ZnZr2Sc (space group P4mm)
functional: r2SCAN
unscreened plasma frequency: 3.02 eV
rms Fermi velocity ⟨v_F²⟩^(1/2): 2.85 ×10⁵ m/s
ρλ: 17.4 ×10⁻¹⁶ Ω m²
ħω_p,min: 1.85 eV
maximum plasma frequency: 3.46 eV
resistivity scaling figure of merit ρλ for the best axis: 13.6 ×10⁻¹⁶ Ω m²

GaIr2BaB (space group I4mm)
functional: r2SCAN
unscreened plasma frequency: 1.68 eV
rms Fermi velocity ⟨v_F²⟩^(1/2): 3.93 ×10⁵ m/s
ρλ: 74.1 ×10⁻¹⁶ Ω m²
ħω_p,min: 1.34 eV
maximum plasma frequency: 1.82 eV
resistivity scaling figure of merit ρλ for the best axis: 65.5 ×10⁻¹⁶ Ω m²

MnHfAs2 (space group P-6m2)
functional: r2SCAN
unscreened plasma frequency: 2.51 eV
rms Fermi velocity ⟨v_F²⟩^(1/2): 3.25 ×10⁵ m/s
ρλ: 27.4 ×10⁻¹⁶ Ω m²
ħω_p,min: 1.70 eV
maximum plasma frequency: 2.84 eV
resistivity scaling figure of merit ρλ for the best axis: 21.7 ×10⁻¹⁶ Ω m²

Ga2AgSc (space group Pnma)
functional: r2SCAN
unscreened plasma frequency: 1.34 eV
rms Fermi velocity ⟨v_F²⟩^(1/2): 3.29 ×10⁵ m/s
ρλ: 101 ×10⁻¹⁶ Ω m²
ħω_p,min: 0.93 eV
maximum plasma frequency: 1.51 eV
resistivity scaling figure of merit ρλ for the best axis: 81.5 ×10⁻¹⁶ Ω m²

VWMnCo9 (space group R3m)
functional: r2SCAN
unscreened plasma frequency: 2.88 eV
rms Fermi velocity ⟨v_F²⟩^(1/2): 2.19 ×10⁵ m/s
ρλ: 15.4 ×10⁻¹⁶ Ω m²
ħω_p,min: 2.33 eV
maximum plasma frequency: 3.11 eV
resistivity scaling figure of merit ρλ for the best axis: 14.2 ×10⁻¹⁶ Ω m²

Sr2Eu2SnF10 (space group I4/mmm)
functional: r2SCAN
unscreened plasma frequency: 0.72 eV
rms Fermi velocity ⟨v_F²⟩^(1/2): 1.18 ×10⁵ m/s
ρλ: 252 ×10⁻¹⁶ Ω m²
ħω_p,min: 0.10 eV
maximum plasma frequency: 0.88 eV
resistivity scaling figure of merit ρλ for the best axis: 169 ×10⁻¹⁶ Ω m²

Sc2YGeC (space group P4/mmm)
functional: r2SCAN
unscreened plasma frequency: 3.10 eV
rms Fermi velocity ⟨v_F²⟩^(1/2): 3.87 ×10⁵ m/s
ρλ: 20.1 ×10⁻¹⁶ Ω m²
ħω_p,min: 3.09 eV
maximum plasma frequency: 3.12 eV
resistivity scaling figure of merit ρλ for the best axis: 19.9 ×10⁻¹⁶ Ω m²

Ag2CuY8 (space group Cm)
functional: r2SCAN
unscreened plasma frequency: 1.84 eV
rms Fermi velocity ⟨v_F²⟩^(1/2): 2.23 ×10⁵ m/s
ρλ: 34.8 ×10⁻¹⁶ Ω m²
ħω_p,min: 1.34 eV
maximum plasma frequency: 2.40 eV
resistivity scaling figure of merit ρλ for the best axis: 23.4 ×10⁻¹⁶ Ω m²

Sc2YN (space group R-3m)
functional: r2SCAN
unscreened plasma frequency: 2.20 eV
rms Fermi velocity ⟨v_F²⟩^(1/2): 2.13 ×10⁵ m/s
ρλ: 23.4 ×10⁻¹⁶ Ω m²
ħω_p,min: 1.37 eV
maximum plasma frequency: 2.52 eV
resistivity scaling figure of merit ρλ for the best axis: 18.7 ×10⁻¹⁶ Ω m²

Ga2Fe7Sc3 (space group R-3m)
functional: r2SCAN
unscreened plasma frequency: 3.38 eV
rms Fermi velocity ⟨v_F²⟩^(1/2): 3.40 ×10⁵ m/s
ρλ: 17.3 ×10⁻¹⁶ Ω m²
ħω_p,min: 2.77 eV
maximum plasma frequency: 4.36 eV
resistivity scaling figure of merit ρλ for the best axis: 13.0 ×10⁻¹⁶ Ω m²

AlHf4C2S (space group P-6m2)
functional: r2SCAN
unscreened plasma frequency: 3.18 eV
rms Fermi velocity ⟨v_F²⟩^(1/2): 5.69 ×10⁵ m/s
ρλ: 28.4 ×10⁻¹⁶ Ω m²
ħω_p,min: 1.96 eV
maximum plasma frequency: 3.64 eV
resistivity scaling figure of merit ρλ for the best axis: 22.0 ×10⁻¹⁶ Ω m²

Ir2La6TeSe3 (space group C2/m)
functional: r2SCAN+rVV10
unscreened plasma frequency: 1.93 eV
rms Fermi velocity ⟨v_F²⟩^(1/2): 2.90 ×10⁵ m/s
ρλ: 43.1 ×10⁻¹⁶ Ω m²
ħω_p,min: 1.22 eV
maximum plasma frequency: 2.29 eV
resistivity scaling figure of merit ρλ for the best axis: 30.2 ×10⁻¹⁶ Ω m²

Zn3Ca5 (space group I4/mcm)
functional: r2SCAN
unscreened plasma frequency: 2.86 eV
rms Fermi velocity ⟨v_F²⟩^(1/2): 3.10 ×10⁵ m/s
ρλ: 20.7 ×10⁻¹⁶ Ω m²
ħω_p,min: 2.66 eV
maximum plasma frequency: 2.96 eV
resistivity scaling figure of merit ρλ for the best axis: 19.2 ×10⁻¹⁶ Ω m²

Zr6CuP2 (space group P-62m)
functional: r2SCAN
unscreened plasma frequency: 3.14 eV
rms Fermi velocity ⟨v_F²⟩^(1/2): 2.75 ×10⁵ m/s
ρλ: 15.3 ×10⁻¹⁶ Ω m²
ħω_p,min: 2.37 eV
maximum plasma frequency: 4.29 eV
resistivity scaling figure of merit ρλ for the best axis: 8.40 ×10⁻¹⁶ Ω m²

Zn3NaRb4F12 (space group Im-3m)
functional: r2SCAN
unscreened plasma frequency: 1.04 eV
rms Fermi velocity ⟨v_F²⟩^(1/2): 1.32 ×10⁵ m/s
ρλ: 63.6 ×10⁻¹⁶ Ω m²
transport spin polarization Pt: -100 %

BaIrSn2Ge (space group I4mm)
functional: r2SCAN
unscreened plasma frequency: 3.43 eV
rms Fermi velocity ⟨v_F²⟩^(1/2): 5.24 ×10⁵ m/s
ρλ: 23.8 ×10⁻¹⁶ Ω m²
ħω_p,min: 3.03 eV
maximum plasma frequency: 4.13 eV
resistivity scaling figure of merit ρλ for the best axis: 16.9 ×10⁻¹⁶ Ω m²